Calculations on monoclinic In2GaTeSe2 (Cm) (-2% uniaxial strain parallel to [100]) with HSE06+D3 yield a V/N of 30.2 Å3/atom.

Calculations on Bi2Ge3Se6 (R3m) with HSE06 + SOC yield an undoped conductivity σ along lattice vector a divided by scattering time τ at 300 K of 39 ×10¹⁸ per Ω m s, an undoped conductivity σ along lattice vector a divided by scattering time τ at 600 K of 40 ×10¹⁸ per Ω m s and an undoped conductivity σ along lattice vector a divided by scattering time τ at 900 K of 42 ×10¹⁸ per Ω m s.

Calculations on a neutral Ca vacancy in CrB-type calcium monosilicide (Ca-rich) with r2SCAN yield an unrelaxed defect formation energy of 2.34 eV.

Calculations on rhombohedral Ga7S10 (R32) with r2SCAN yield a powder d_eff of 2.34 pm/V, a d_max for E(2ω) ∥ E(ω) of 3.39 pm/V and a Miller's delta of 0.031 pm/V.

Calculations on MgNb2V2O8 (C2) with r2SCAN+U yield a second-order elastic constant C44 of 29.1 GPa, a second-order elastic constant C55 of 53.1 GPa, a second-order elastic constant C66 of 39.7 GPa, a second-order elastic constant C15 of -7.3 GPa, a second-order elastic constant C25 of -6.3 GPa and a second-order elastic constant C35 of -9.7 GPa.

With r2SCAN shifted to the HSE06 gap, we obtain for monoclinic CsPdTc2O8 (C2/m) a long-wavelength refractive index of 2.42, an ε_inf of 5.86, a refractive index n (λ = 589 nm) of 2.98, a birefringence in the long-wavelength limit of 0.441, a birefringence Δn at 589 nm of 1.227 and a direct absorption onset at α = 1 μm⁻¹ of 1.26 eV.

Calculations on Sc2Mg6Zr (P6/mmm) with r2SCAN yield a real part of the relative permittivity at 633 nm of -10 and a dielectric loss factor ε″ at 633 nm wavelength of 15.

Calculations on triclinic C12H18N8O2 (P-1) with r2SCAN+rVV10 yield a VB1–VB2 splitting of 0.10 eV.